First-principles data

[r2SCAN] LaIrC2 in No. 9: occupation n_2p per C atom = 3.1, mean energy of the filled carbon 2p states measured from the Fermi level = -5.44 eV
[r2SCAN] InGaAl2O6 in No. 15: occupation n_5s per In atom = 0.6, centre of gravity of the occupied In 5s states with respect to the top of the valence band = -5.17 eV, occupation n_5p per In atom = 0.7, centre of gravity of the occupied In 5p states with respect to the top of the valence band = -3.44 eV, occupation n_4s per Ga atom = 0.5, centre of gravity of the occupied Ga 4s states with respect to the top of the valence band = -5.81 eV
[r2SCAN] ZrTi2NiPd3As4 in No. 6: occupation n_4d per Zr atom = 3.0, mean energy of the filled zirconium 4d states measured from the Fermi level = -3.09 eV, occupation n_3d per Ti atom = 2.9, mean energy of the filled titanium 3d states measured from the Fermi level = -2.24 eV, occupation n_3d per Ni atom = 8.9, mean energy of the filled nickel 3d states measured from the Fermi level = -2.16 eV
[r2SCAN] Hg9(AsO4)4 in R3c: occupation n_2p per O atom = 5.1, centre of gravity of the occupied O 2p states with respect to the top of the valence band = -2.56 eV
[r2SCAN] Cu6Zn3Sn3Se4S8 in No. 8: occupation n_3d per Cu atom = 9.8, centre of gravity of the occupied Cu 3d states with respect to the top of the valence band = -1.94 eV, occupation n_3d per Zn atom = 10, centre of gravity of the occupied Zn 3d states with respect to the top of the valence band = -7.46 eV, occupation n_5s per Sn atom = 1.3, centre of gravity of the occupied Sn 5s states with respect to the top of the valence band = -9.03 eV
[r2SCAN+U+rVV10] Mn2F7 in No. 15: occupation n_3d per Mn atom = 4.7, centre of gravity of the occupied Mn 3d states with respect to the top of the valence band = -4.58 eV, occupation n_2p per F atom = 5.5, centre of gravity of the occupied F 2p states with respect to the top of the valence band = -4.14 eV
[r2SCAN+U] Ga-1212 Sr2EuCu2GaO7: occupation n_5d per Eu atom = 1.2, centre of gravity of the occupied Eu 5d states with respect to the top of the valence band = -3.37 eV, occupation n_4f per Eu atom = 6.3, centre of gravity of the occupied Eu 4f states with respect to the top of the valence band = -1.09 eV, occupation n_3d per Cu atom = 9.2, centre of gravity of the occupied Cu 3d states with respect to the top of the valence band = -3.76 eV
[r2SCAN+rVV10] C10H14AuF3N5O2P in No. 2: occupation n_2p per O atom = 4.7, centre of gravity of the occupied O 2p states with respect to the top of the valence band = -3.29 eV, occupation n_2p per N atom = 3.8, centre of gravity of the occupied N 2p states with respect to the top of the valence band = -4.96 eV, occupation n_1s per H atom = 0.6, centre of gravity of the occupied H 1s states with respect to the top of the valence band = -5.81 eV
[r2SCAN] double perovskite barium yttrium tantalate in No. 225: occupation n_2p per O atom = 5.1, centre of gravity of the occupied O 2p states with respect to the top of the valence band = -1.70 eV
[r2SCAN] CrRuRhGa in F-43m: occupation n_3d per Cr atom = 4.8, mean energy of the filled chromium 3d states measured from the Fermi level = -2.42 eV, occupation n_4d per Ru atom = 7.4, mean energy of the filled ruthenium 4d states measured from the Fermi level = -2.78 eV, occupation n_4d per Rh atom = 8.3, mean energy of the filled rhodium 4d states measured from the Fermi level = -3.37 eV
[r2SCAN] KCuF6 in No. 166: occupation n_3p per K atom = 6.0, centre of gravity of the occupied K 3p states with respect to the top of the valence band = -8.92 eV, occupation n_3d per Cu atom = 8.4, centre of gravity of the occupied Cu 3d states with respect to the top of the valence band = -4.99 eV, occupation n_2p per F atom = 5.5, centre of gravity of the occupied F 2p states with respect to the top of the valence band = -1.51 eV
[r2SCAN+U] Cu3As4O6F6 in No. 197: occupation n_3d per Cu atom = 9.1, centre of gravity of the occupied Cu 3d states with respect to the top of the valence band = -3.06 eV, occupation n_4s per As atom = 1.4, centre of gravity of the occupied As 4s states with respect to the top of the valence band = -7.36 eV, occupation n_4p per As atom = 1.6, centre of gravity of the occupied As 4p states with respect to the top of the valence band = -4.13 eV
[r2SCAN+rVV10] stannous iodide in No. 12: occupation n_5s per Sn atom = 2.0, centre of gravity of the occupied Sn 5s states with respect to the top of the valence band = -5.71 eV, occupation n_5p per Sn atom = 1.7, occupation n_5p per I atom = 5.2, centre of gravity of the occupied I 5p states with respect to the top of the valence band = -2.22 eV
[r2SCAN+U] Ni5Ti(PO4)6 in R3: occupation n_2p per O atom = 5.0, mean energy of the filled oxygen 2p states measured from the Fermi level = -3.26 eV
[r2SCAN] PbLaPaO2 in I4mm: occupation n_6s per Pb atom = 1.5, mean energy of the filled lead 6s states measured from the Fermi level = -8.59 eV, occupation n_6p per Pb atom = 2.8, mean energy of the filled lead 6p states measured from the Fermi level = -1.70 eV, occupation n_5d per La atom = 1.5, mean energy of the filled lanthanum 5d states measured from the Fermi level = -4.03 eV
[r2SCAN+U] Pr2ZnMnO6 in C2/m: occupation n_2p per O atom = 5.0, centre of gravity of the occupied O 2p states with respect to the top of the valence band = -2.37 eV
[r2SCAN+rVV10] C6H11NO in No. 15: occupation n_2p per C atom = 2.9, centre of gravity of the occupied C 2p states with respect to the top of the valence band = -4.43 eV, occupation n_1s per H atom = 0.7, centre of gravity of the occupied H 1s states with respect to the top of the valence band = -4.68 eV, occupation n_2p per O atom = 4.7, centre of gravity of the occupied O 2p states with respect to the top of the valence band = -2.57 eV
[r2SCAN] GdRhTe in No. 216: occupation n_5d per Gd atom = 2.2, centre of gravity of the occupied Gd 5d states with respect to the top of the valence band = -2.81 eV, occupation n_4f per Gd atom = 7.1, centre of gravity of the occupied Gd 4f states with respect to the top of the valence band = -5.18 eV, occupation n_4d per Rh atom = 8.5, centre of gravity of the occupied Rh 4d states with respect to the top of the valence band = -2.27 eV
[r2SCAN] PaRuPt2 in P4/mmm: occupation n_5d per Pt atom = 8.8, mean energy of the filled platinum 5d states measured from the Fermi level = -3.80 eV
[r2SCAN+rVV10] Pa2O2SeS2 in No. 166: occupation n_4p per Se atom = 4.4, centre of gravity of the occupied Se 4p states with respect to the top of the valence band = -2.10 eV, occupation n_3p per S atom = 4.3, centre of gravity of the occupied S 3p states with respect to the top of the valence band = -2.15 eV
[r2SCAN] Li5NbO5 in No. 12: occupation n_4d per Nb atom = 2.6, centre of gravity of the occupied Nb 4d states with respect to the top of the valence band = -3.54 eV, occupation n_2p per O atom = 5.2, centre of gravity of the occupied O 2p states with respect to the top of the valence band = -1.82 eV
[r2SCAN+rVV10] Ba3N2 in P-3m1: occupation n_5p per Ba atom = 5.9, mean energy of the filled barium 5p states measured from the Fermi level = -12.45 eV, occupation n_2p per N atom = 4.6, mean energy of the filled nitrogen 2p states measured from the Fermi level = -0.79 eV
[r2SCAN] La2Co2Te in P63/mmc: occupation n_5d per La atom = 2.2, mean energy of the filled lanthanum 5d states measured from the Fermi level = -2.38 eV, occupation n_4f per La atom = 0.2, mean energy of the filled lanthanum 4f states measured from the Fermi level = -1.82 eV, occupation n_3d per Co atom = 7.8, mean energy of the filled cobalt 3d states measured from the Fermi level = -2.36 eV
[r2SCAN] CaCuAg in No. 187: occupation n_3d per Cu atom = 9.9, mean energy of the filled copper 3d states measured from the Fermi level = -2.68 eV, occupation n_4d per Ag atom = 9.9, mean energy of the filled silver 4d states measured from the Fermi level = -5.28 eV